DFT results

NaBaPO4 (I-4) was studied in PBE, where its magnetic moment equals 0.0 Bohr magnetons per atom.
Al2 F9 K3 (P4/mmm) was studied in HSE06, where its calculated min. direct gap equals 7.62 eV.
A neutral oxygen vacancy defect (site 2 of 3) in theta-aluminum oxide (30-atom cell, O-rich growth conditions) was studied in LDA (remark: doubtful: it includes the strain energy of another functional's geometry), where its ΔEf equals 6.8 eV.
Ca1 Cu1 Se2 (P4/mmm) was studied in revPBE, where its atomic volume equals 24 A^3/atom.
Mg1 P1 Sn1 (P4/nmm) was studied in r2SCAN, where its atomic volume equals 23 A^3/atom.
Within r2SCAN+D4, Cl1 Lu1 Se1 (Pmmn) is found to have an E_f of -2.3 eV atom⁻¹.
Within PBE, Au3 Ba2 I1 P2 (R-3m) is found to have a magnetic moment of 0.0 Bohr magnetons per atom.
Within r2SCAN, from the optical spectrum, Ga3 Zr5 (P63/mcm) is found to have an intraband plasma energy ħω_p of 2.22 eV.
Na2 Zn1 (Pnma) was studied in r2SCAN+rVV10, where its magnetic moment equals 0.0 Bohr magnetons per atom.
Within r2SCAN, Hf1 Mo2 N1 (P4/nmm) is found to have a ρ_calc of 11.59 g cm⁻³, an atomization energy per atom of 6.55 eV atom⁻¹ and an electronic density of states at the Fermi level N(EF) of 0.385 per eV per atom.
Ge1 Os1 S1 (Pmn21) was studied in r2SCAN, where its ρ_calc equals 10.16 g cm⁻³, its formation energy with respect to competing phases equals -34 meV atom⁻¹ and its atomization energy per atom equals 5.30 eV atom⁻¹.
elpasolite Cs2NaLuF6 was studied in r2SCAN, where its ρ_calc equals 5.32 g cm⁻³, its formation energy with respect to competing phases equals -32 meV atom⁻¹ and its atomization energy per atom equals 4.79 eV atom⁻¹.
PbLa2F2 (P-3m1) was studied in r2SCAN, where its ρ_calc equals 6.94 g cm⁻³, its formation energy with respect to competing phases equals 182 meV atom⁻¹ and its atomization energy per atom equals 5.11 eV atom⁻¹.
Al1 As3 In2 (I-4m2) was studied in PET-OMAD-S (machine-learned potential), where its incompressibility equals 58 GPa.
Within r2SCAN, NaN3 (sodium azide) (P4/mbm) is found to have an E_f of -0.1 eV atom⁻¹. As measured, NaN3 (R-3m) has a formation enthalpy of 22 kJ/mol (298 K).
Cd1 Se2 Zn1 (P3m1) was studied in PBEsol, where its incompressibility equals 56 GPa.